Calculated properties

Formula; Space group; Case; Theory; Remark; Result
CdAl4Sb4S; R3m; (11-20) surface, 6.5 Å film; DFT-PBEsol; -; surface ionization energy 5.06 eV
SrPd4Sn2; I4/mcm, No. 140; -; DFT-r2SCAN; -; computed band gap with spin-orbit coupling 0.00 eV
P63/mmc V2AlC(10-10) on P42/mnm MnO2(100); -; -; r2SCAN+rVV10 with HSE06 band edges; this method failed a lab check: a barrier's change between two metals on one substrate; "electron barrier 0.209 eV; hole barrier 1.57 eV"
BaPbOS; Pca21, No. 29; -; r2SCAN+rVV10; -; "mean Bader basin volume (Ba) 26.6 Å³; mean Bader basin volume (Pb) 30.4 Å³; mean Bader basin volume (O) 18.2 Å³; mean Bader basin volume (S) 30.1 Å³"
In2Br4ICl; Cm; -; rVV10; -; formation energy -1.08 eV/atom
NiAgAl3; R3m, No. 160; -; DFT-HSE06; -; computed band gap 0.00 eV
Zr8Rh2FeNi; P4212; 2 + 2 superlattice; DFT-r2SCAN; -; "density 7.562 g/cm³; mean distance to the nearest neighbour 2.742 Å; lattice constant a 6.419 Å; lattice constant c 11.19 Å; mean distance from Fe to its 10 nearest neighbours 2.770 Å; mean distance from Ni to its 10 nearest neighbours 2.770 Å"
ordered Ta2W0.5Mo0.5; P4/mmm, No. 123; -; PBEsol with spin–orbit coupling; -; phonon energy below which half of the resistivity at 77 K lies 16 meV